Simulation summary

Within SevenNet-l3i5 (machine-learned potential), Rh2CoIn in I4/mmm (remark: doubtful: it relaxed to a cell whose proportions differ from the given one's by over 8%) is found to have a unit cell volume (8 atoms) of 119.7 Å³.
CdSbAlS4 in I-4, #82 was studied in GGA-PBEsol, where its unit cell volume equals 344.0 Å³ and its number of formula units Z equals 2.
Within GGA-PBE, SnPb3S2Se2 in Pmmm, #47 is found to have a unit cell volume of 225.0 Å³, a number of atoms in the cell of 8 and a volume per atom of 28.13 Å³.
Within r²SCAN, CuSb in Pmma, #51 is found to have a unit cell volume (8 atoms) of 169.4 Å³ and a volume per atom of 21.17 Å³.
Within GGA-PBE, In3GaP4 in P-43m is found to have a unit cell volume of 199.6 Å³ and a number of formula units Z of 1.
Sn3NiMn2 in Cmmm, #65 was studied in PET-OMat-S (machine-learned potential), where its unit cell volume (Z = 2) equals 221.5 Å³.
Fe7Co in P2/m was studied in MEAM (force field), where its unit cell volume (Z = 1) equals 93.28 Å³.
orthorhombic Ca2Ge was studied in r²SCAN-L, where its unit cell volume (12 atoms) equals 329.5 Å³.
Within WC, HfNbV4 in F-43m is found to have a unit cell volume (Z = 4) of 368.5 Å³.
Within GGA-PBEsol, IrWHf2O8 in Cmm2, #35 is found to have a unit cell volume of 281.4 Å³ and a number of atoms in the cell of 24.
Ni4ThLa in P4/nmm, #129 was studied in r²SCAN, where its unit cell volume equals 216.0 Å³, its number of formula units Z equals 2 and its volume per atom equals 18.00 Å³.
CsSc2SbO6 in R-3 was studied in r²SCAN, where its unit cell volume (hexagonal axes) equals 553.8 Å³ and its number of formula units Z equals 3.
Li5N2H in Imm2, #44 was studied in r²SCAN, where its unit cell volume (Z = 2) equals 173.0 Å³.
Al2CuCo3 in P4mm, #99 was studied in optB88-vdW, where its unit cell volume (6 atoms) equals 70.24 Å³.
Be2Cd2S3Se in R3m, #160 was studied in GGA-PBEsol, where its unit cell volume (hexagonal axes) equals 477.0 Å³ and its number of formula units Z equals 3.
Within r²SCAN, AgLaOS in P4bm, #100 is found to have a unit cell volume of 304.2 Å³ and a number of formula units Z of 4.
Within r²SCAN, WScN3 in P21/m, #11 is found to have a unit cell volume of 136.1 Å³ and a number of atoms in the cell of 10.
rock-salt LiCl was studied in GGA-PBEsol, where its unit cell volume equals 129.6 Å³ and its number of atoms in the cell equals 8.
Within r²SCAN, Li3Ge in P63/mmc, #194 is found to have a unit cell volume (Z = 2) of 136.1 Å³.
Within GGA-PBE, Hf3Sr2BaO9 in P4/mmm, #123 is found to have a unit cell volume (15 atoms) of 214.4 Å³.
Within r²SCAN, Ba2GeAl in R3m is found to have a unit cell volume (hexagonal axes) of 470.7 Å³ and a number of atoms in the cell of 12.
Sn4S2SeTe in Pm was studied in rev-vdW-DF2, where its unit cell volume equals 441.6 Å³ and its number of atoms in the cell equals 16.
TiNpU in P-6m2, #187 was studied in r²SCAN, where its unit cell volume equals 54.03 Å³, its number of formula units Z equals 1 and its volume per atom equals 18.01 Å³.
Within r²SCAN, Rb2CdSnS4 in C2/c is found to have a unit cell volume (Z = 8) of 1939 Å³ and a volume per atom of 30.29 Å³.